DFT results

With r2SCAN meta-GGA, we obtain for Be2GeSiP4 (I-4) a relative change in cell parameter a (%) for a relative volume change of 1% of 0.34 and a relative change in cell parameter c (%) for a relative volume change of 1% of 0.32.
With r2SCAN with hybrid band edges, we obtain for amorphous Y0.8Si0.2O1.16N0.29 on 4H-SiC (remark: a learned potential made the glass) a valence band offset Ev(4H-SiC) − Ev(Y0.8Si0.2O1.16N0.29) of 0.933 eV.